Calculations on a Mo-for-W substitution (Mo(W)) (site 1 of 2) in Sr3WO6 (tristrontium tungstate) in R-3 (1-in-4 replacement) with HSE06 yield a calculated widest gap near the Fermi level of 4.172 eV and a calculated gap between filled and empty levels of 4.172 eV.
Calculations on NbTa2TiC4 in P4/mmm with PET-OMat-S (machine-learned potential) yield a formation energy of -0.71 eV per atom.
With r2SCAN+rVV10, we obtain for CaGe3Se4 in Pm an elastic constant (C46) of 1.0 GPa.
With r2SCAN+rVV10, we obtain for AlAsSe4 in C2/c a quadrupole coupling size (As) of 9.69 MHz and a highest NQR line (As) of 4.97 MHz.
With r²SCAN, we obtain for ZnTi3N in Cmcm a bulk modulus of 160 GPa.
Calculations on FeSi in C2/m with r²SCAN yield an electrons per atom (filled shells, Fe 3d) of 7.0, a band centre from the Fermi level (filled shells, Fe 3d) of -2.25 eV, an electrons per atom (filled shells, Si 3p) of 2.9 and a band centre from the Fermi level (filled shells, Si 3p) of -5.05 eV.
Calculations on Pm-3m AuZn(110) on Fm-3m Pd(100), fit 4 with r2SCAN+rVV10 yield a work of separation of 3.69 J/m², a shortest distance across of 2.46 Å and a contact potential of -0.268 eV.
Calculations on a Fd-3m Si (110)/P213 RuSi (110) heterostructure with r2SCAN+rVV10 with HSE06 band edges yield a valence offset (film less substrate) of -0.211 eV and a conduction offset (film less substrate) of 0.209 eV.
With r²SCAN, we obtain for AlAg4Mg2Ba in R-3m a formation energy of -0.14 eV per atom.
Calculations on conduction-band electrons in AlGa7As8 in F-43m with PBEsol on HSE06 bands yield a highest phonon energy of 45 meV.
With r²SCAN, we obtain for ZnMg2Se2S in Cmc21 a shear modulus of 21.4 GPa, a Young's modulus of 57.1 GPa, a Poisson ratio of 0.33, a density of 3.53 g/cm³, a hydrostatic bulk modulus of 57.5 GPa and a universal anisotropy index of 0.07.
Calculations on MgCoF6 in R-3 (at 600 K) with r2SCAN+U yield a frequency below which heat is carried in 100 nm grains (50%) of 79 cm-1 and a frequency below which heat is carried in 100 nm grains (90%) of 304 cm-1.
Calculations on Sr3ScIn12 in P4/mmm with r²SCAN yield an interband ε2 (3 eV) of 7.7 and an interband ε2 (5 eV) of 4.3.
Calculations on the (001) surface of Mg2La8In in C2/m (22.8 Å film) with HSE06 yield a calculated band gap of 0.00 eV.
Calculations on Ni3Co7 in Amm2 with r²SCAN yield a states at the Fermi level of 0.74 per eV per atom.
With HSE06, we obtain for TlAg2SrCl8 in P2/m a calculated band gap of 0.66 eV.
With r²SCAN, we obtain for BaCdP2O7 (barium cadmium diphosphate) in P-1 a bulk over shear modulus of 2.49, a longitudinal sound speed of 4.89 km/s, a transverse sound speed of 2.50 km/s, a mean sound speed of 2.80 km/s, a Debye temperature of 350 K and a minimum lattice thermal conductivity of 0.97 W/(m K).
Calculations on In5PdLa in P4/mmm with r²SCAN yield a volume of 24.7 Å³ per atom.
Calculations on AlGa3InAs5 in R3m with PET-OMAD-S (machine-learned potential) yield a lowest optical phonon at the zone centre (negative if imaginary) of 35.65 cm⁻¹, a mean lattice thermal conductivity at 300 K of 14.81 W/(m K), a lattice thermal conductivity across the c axis at 300 K of 17.64 W/(m K), a lattice thermal conductivity along the c axis at 300 K of 9.150 W/(m K) and a mean lattice thermal conductivity at 300 K with a single isotope of each element of 14.93 W/(m K).
Calculations on PtFeO2 in R-3m with r2SCAN+U (remark: metallic, and in good metals electrons carry most of the heat) yield a bulk over shear modulus of 2.55, a longitudinal sound speed of 5.49 km/s, a transverse sound speed of 2.78 km/s, a mean sound speed of 3.12 km/s, a Debye temperature of 410 K and a minimum lattice thermal conductivity of 1.2 W/(m K).
With r²SCAN, we obtain for CrV2Te4 in C2/m a field gradient Vzz (Cr) of -1.70 ×10²¹ V/m², a field gradient's asymmetry (Cr) of 0.05, a quadrupole coupling size (Cr) of 6.16 MHz, a highest NQR line (Cr) of 3.08 MHz, a field gradient Vzz (V) of 1.45 ×10²¹ V/m² and a field gradient's asymmetry (V) of 0.10.
Calculations on a (010) slab of Ir8SiAs23 in Pm with r²SCAN yield a work function of 4.86 eV.
With M08-HX, we obtain for IrSnS in P21/c a calculated band gap of 3.27 eV.
With r²SCAN, we obtain for FeSr3N3 in P63/m (T/K = 600) a median free path (heat carriers) of 22 nm, a median speed (heat carriers) of 2.7 km/s and a median lifetime (heat carriers) of 6.8 ps.